crystal  space group  case  theory  remark  result  experimental value
Al$_2$C  P6$_3$/mmc  -  LDA  -  lowest zone-center optical phonon frequency (negative if imaginary) 78.22 cm-1  -
CdCl$_2$F$_2$In$_2$  C2/m  -  r2SCAN+rVV10  -  m$_e$* 0.42 mₑ  -
hexagonal perovskite barium nickelate  -  (101̄0) slab, terminated by Ba over O, from the bulk band edges  r2SCAN+U  -  surface electron affinity χ 2.41 eV  -
B$_2$La$_3$N$_4$(1 0 0) surface  Immm  t$_{film}$ = 3.6 Å  r2SCAN+SOC  -  work function Φ 2.60 eV  -
FO$_3$SeY  P2$_1$/m  hole-type charge carriers  HSE06 + SOC  -  Seebeck coefficient S at T = 900 K and doping concentration 1e+18 cm⁻³ 787 μV/K; Seebeck coefficient S at T = 900 K and doping concentration 1e+19 cm⁻³ 589 μV/K; Seebeck coefficient S at T = 900 K and doping concentration 1e+20 cm⁻³ 390 μV/K; Seebeck coefficient S at T = 900 K and doping concentration 1e+21 cm⁻³ 194 μV/K  -
HfNb$_3$Ta  Cmcm  -  r2SCAN  -  bandwidth of hyperbolic dispersion 0.00 eV; mean imaginary dielectric constant ε₂ due to interband transitions at wavelengths of 800 to 2500 nm 38  -
AlScZn$_2$  P4/mmm  -  PBEsol  without LO-TO splitting  highest phonon wavenumber at q = 0 (without LO–TO splitting) 322 cm-1  -
Zn2SiO4  I-42m  -  AM05  -  bulk modulus K 106 GPa  -
BiS$_2$Tl  R$\bar{3}$m  -  HSE06  -  calculated E$_g$ 0.99 eV  band gap 0.4 eV
Li$_5$NiO$_8$Si$_2$  C2  -  HSE06  -  calculated smallest direct band-gap energy E$_g$,dir 2.67 eV  -
ScCoNiSi2  I-4m2  -  r2SCAN  -  Sc-site V$_{zz}$ -0.41 ×10²¹ V/m²; Sc quadrupolar asymmetry parameter η$_Q$ 0.00; Sc NQCC (absolute value) 2.16 MHz; highest-frequency Sc NQR line 0.463 MHz; Co-site V$_{zz}$ -1.58 ×10²¹ V/m²; Co quadrupolar asymmetry parameter η$_Q$ 0.00  -
Co$_5$FeGa$_4$  P4/mmm  -  r2SCAN  -  Fe local moment 3.09 μB  -